Simulation summary

CoPdNi2 intermetallic (No. 160) (-1.2% biaxial strain in the (0001) plane) was studied in PBEsol+DMFT, where its electronic heat capacity coefficient γ equals 74.36 mJ/(mol K²). A (11-20) slab of NiCo2Ge2 (nickel cobalt germanide) (No. 187) (3.9 Å film) was studied in PBEsol+DMFT (remark: not the ground state), where its electronic heat capacity coefficient γ equals 50.20 mJ/(mol K²). Within PBEsol+DMFT, a (100) slab of Ru5Ir4 intermetallic (No. 139) (4.0 Å film) is found to have an electronic heat capacity coefficient γ of 33.498 mJ/(mol K²). Within PBEsol+DMFT, YCoNi3Sn6 intermetallic (No. 8) (-1% biaxial strain in the (001) plane) is found to have an electronic heat capacity coefficient γ of 19.39 mJ/(mol K²). Within PBEsol+DMFT, BaMg2LaFe intermetallic (No. 123) (P4/mmm order) is found to have an electronic heat capacity coefficient γ of 13.410 mJ/(mol K²). Experiment gives AlTi2C (MAX phase, P63/mmc) a Sommerfeld coefficient of 4.6 mJ/(mol K²) (low-temperature heat capacity). Within PBEsol+DMFT, AlTi2C (Cmmm) is found to have an electronic heat capacity coefficient γ of 8.988 mJ/(mol K²). Within PBEsol+DMFT, Zr5NiPt2 intermetallic (No. 115) is found to have an electronic heat capacity coefficient γ of 18.608 mJ/(mol K²). Within PBEsol+DMFT, PtNiAl2 intermetallic (No. 225) is found to have an electronic heat capacity coefficient γ of 3.824 mJ/(mol K²). Ti6CuTe2 (titanium copper telluride) (No. 189) was studied in PBEsol+DMFT, where its electronic heat capacity coefficient γ equals 15.309 mJ/(mol K²). Within PBEsol+DMFT, Ni7Si (nickel silicide) (No. 225) (+1.2% uniaxial strain along [111]) is found to have an electronic heat capacity coefficient γ of 67.584 mJ/(mol K²). Within PBEsol+DMFT, a (101) film of VCr4Al (about 8 Å thick, with W for the outermost Cr) is found to have an electronic heat capacity coefficient γ of 15.234 mJ/(mol K²). HfTa3Mo4 intermetallic (No. 123) was studied in PBEsol+DMFT, where its electronic heat capacity coefficient γ equals 19.560 mJ/(mol K²). Within PBEsol+DMFT, HfNi8 intermetallic (No. 139) is found to have an electronic heat capacity coefficient γ of 65.367 mJ/(mol K²). ScPd2Ga4 intermetallic (No. 166) was studied in PBEsol+DMFT, where its electronic heat capacity coefficient γ equals 6.062 mJ/(mol K²). Within PBEsol+DMFT, NiAg2CuIn2 (P3m1) (-4.5% biaxial strain in the (0001) plane) is found to have an electronic heat capacity coefficient γ of 5.166 mJ/(mol K²). Zr4Ir4FeCoNi2Al4 (I-42m) (+1.5% biaxial strain in the (001) plane) was studied in PBEsol+DMFT, where its electronic heat capacity coefficient γ equals 43.01 mJ/(mol K²). Mo2Co5Rh intermetallic (No. 38) (+1% biaxial strain in the (010) plane) was studied in PBEsol+DMFT, where its electronic heat capacity coefficient γ equals 35.472 mJ/(mol K²). Within PBEsol+DMFT, W2TiSe6 (tungsten titanium selenide) (No. 187) is found to have an electronic heat capacity coefficient γ of 1.944 mJ/(mol K²). Within PBEsol+DMFT, ordered Mo0.5W1.5O3 (No. 146) is found to have an electronic heat capacity coefficient γ of 0.745 mJ/(mol K²). RhZn2Al6 intermetallic (No. 189) was studied in PBEsol+DMFT, where its electronic heat capacity coefficient γ equals 6.336 mJ/(mol K²). TiMo2Ru intermetallic (No. 216) (at 9 GPa) was studied in PBEsol+DMFT, where its electronic heat capacity coefficient γ equals 5.200 mJ/(mol K²). Within PBEsol+DMFT, Hf2TiN3 (hafnium titanium nitride) (No. 139) is found to have an electronic heat capacity coefficient γ of 5.892 mJ/(mol K²). Within PBEsol+DMFT, TaVSi2As2 (No. 99) is found to have an electronic heat capacity coefficient γ of 3.318 mJ/(mol K²). MgRuIrAl (F-43m) was studied in PBEsol+DMFT, where its electronic heat capacity coefficient γ equals 9.980 mJ/(mol K²).